Simulation summary

[G₀W₀@r2SCAN] monoclinic NiNaO2, start: r²SCAN: fundamental gap from single-shot GW on top of r²SCAN = 1.13 eV, smallest direct QP gap between same-spin bands from single-shot GW on r2SCAN = 1.43 eV, spin splitting of the conduction band edge (r2SCAN+G0W0) = 0.00 eV, energy separation between the spin-up and spin-down valence band maxima in single-shot GW starting from r2SCAN = 0.00 eV
[r²SCAN] AlIr2Lu (#225), non-spin-polarized: formation energy = -0.92 eV/atom
[GGA-PBE] YScAlN3 (I4mm): mh* (harmonic average over directions) = 0.403 m0
[r²SCAN] CaSr2Ba (#225): mass density = 2.72 g/cm^3, electronic density of states at the Fermi level N(EF) = 0.88 per eV per atom